DFT results

the study of doping limits (r²SCAN+rVV10, against HSE06's band edges) run on Bi2 Cu1 K1 S4 (Cmc2₁) finished: n-type doping limit below the conduction-band bottom = 0.41 eV, p-type doping limit above the valence-band top = 0.51 eV
the study of doping limits (r²SCAN, against HSE06's band edges) run on Ca1 S4 Sr3 (Cmmm) finished: n-type doping limit below the conduction-band bottom = -1.181 eV, p-type doping limit above the valence-band top = -0.33 eV
the study of doping limits (r²SCAN, against HSE06's band edges) run on As1 In4 P3 (Amm2) finished: n-type doping limit below the conduction-band bottom = -0.98 eV, p-type doping limit above the valence-band top = -0.47 eV, higher doping limit = -0.47 eV